{"formula": "FeAg6Cu2", "sg": "Fmmm", "xc": "MACE-MPA-0 (machine-learned potential)", "unit-cell volume (Z = 4) [Å³]": 581.6}
{"formula": "Hg7Se6Te", "sg": "R3m", "xc": "LDA", "unit-cell volume (hexagonal axes) [Å³]": 1216, "number of atoms in the cell": 42}
{"formula": "BaS3Ta", "sg": "P63/mmc", "xc": "r²SCAN+rVV10", "unit-cell volume [Å³]": 231.9, "number of formula units Z": 2}
{"formula": "Ba6Rh", "sg": "Pnma", "xc": "r²SCAN", "unit-cell volume [Å³]": 1621, "number of formula units Z": 4}
{"formula": "Ga3La4", "sg": "I-43d", "xc": "r²SCAN", "unit-cell volume [Å³]": 828.5, "number of atoms in the cell": 28}
{"formula": "scheelite-type CaF4Zn", "xc": "r²SCAN0", "unit-cell volume (24 atoms) [Å³]": 299.8}
{"formula": "AlGaLa2Se6", "sg": "P4/mmm", "xc": "PBEsol", "unit-cell volume [Å³]": 236.0, "number of atoms in the cell": 10, "volume per atom [Å³]": 23.60}
{"formula": "AsGa5S3Sb2", "sg": "Pmm2", "xc": "PBEsol", "unit-cell volume (Z = 1) [Å³]": 280.5, "volume per atom [Å³]": 25.50}